Computed values

CsSbS<sub>2</sub> (110) surface (P2<sub>1</sub>/c, monoclinic), Cs-terminated, with S beneath, from the bulk band edges | r2SCAN+rVV10 | surface electron affinity χ: 2.23 eV
lanthanum tantalum oxynitride (010) surface (Fmmm, orthorhombic), O-terminated, with Ta<sub>2</sub>N<sub>2</sub> beneath, from the bulk band edges | r2SCAN | surface electron affinity χ: 4.26 eV
W(PO4)F (C2/c), (110) surface, ending in half a plane of W over F, from the bulk band edges | r2SCAN+U | surface electron affinity χ: 4.61 eV
cubic yttrium sesquioxide (110) surface, YO<sub>3</sub>-terminated, with 2 Y, 3 O, Y, YO<sub>2</sub>, O, 2 Y, O, YO<sub>2</sub>, Y, 3 O, 2 Y, YO<sub>3</sub> and YO<sub>2</sub> beneath, from the bulk band edges | HSE06 | surface electron affinity χ: 0.15 eV; vs lab value: Y2O3 (Ia-3): surface electron affinity = 1.84 eV
disodium telluride (110) surface (Fm-3m, cubic), terminated by half a layer of Na<sub>2</sub>Te, with Na<sub>2</sub>Te beneath, from the bulk band edges | HSE06 | surface electron affinity χ: 2.18 eV
LiLuS<sub>2</sub> (001) surface (I4<sub>1</sub>/amd, tetragonal), d<sub>slab</sub> = 8.1 Å | r2SCAN+D3(BJ) | surface electron affinity χ: 3.05 eV
In<sub>2</sub>Sb<sub>4</sub>Se<sub>4</sub>Te<sub>5</sub> (Cm, monoclinic), freestanding sheet, N = 2 layers | rVV10 (remark: doubtful) | surface electron affinity χ: 5.07 eV
half-Heusler DyPtSb (311) surface, terminated by half a layer of Dy, with Sb beneath, from the bulk band edges | HSE06 (remark: 4f levels left out) | surface electron affinity χ: 2.40 eV
BiIn<sub>2</sub>GaS<sub>6</sub> (20-1) surface (P2<sub>1</sub>/m, monoclinic), S-terminated, with BiS beneath, from the bulk band edges | HSE06 | surface electron affinity χ: 3.87 eV
RhTe<sub>6</sub>Br<sub>3</sub> (10-10) surface (R-3c, rhombohedral), Br-terminated, with Te, Te, Te and RhBr beneath, from the bulk band edges | r2SCAN+rVV10 | surface electron affinity χ: 4.79 eV
Ga4N3P (R3m), (11-20) surface, 8.3 Å film | r2SCAN+SOC | surface electron affinity χ: 4.24 eV
Ca<sub>4</sub>Ta<sub>2</sub>O<sub>9</sub> (10-2) surface (P2<sub>1</sub>/c, monoclinic), Ca<sub>2</sub>O-terminated, with O beneath, from the bulk band edges | r2SCAN | surface electron affinity χ: 0.67 eV
ZnP<sub>2</sub>N<sub>4</sub> (10-11) surface (R-3, rhombohedral), ZnN<sub>3</sub>-terminated, with PN beneath, from the bulk band edges | HSE06 | surface electron affinity χ: 1.77 eV
Sr<sub>5</sub>CaO<sub>6</sub> (10-1) surface (C2/m, monoclinic), Sr<sub>5</sub>CaO<sub>6</sub>-terminated, with Sr<sub>5</sub>CaO<sub>6</sub> beneath, from the bulk band edges | HSE06 | surface electron affinity χ: -0.21 eV
silver metatitanate (31-1) surface (C2/c, monoclinic), terminated by half a layer of O, with half a layer of O and Ag beneath, from the bulk band edges | r2SCAN | surface electron affinity χ: 4.59 eV
Sn2ZrS6, sheet | HSE06 | electron affinity χ: 5.45 eV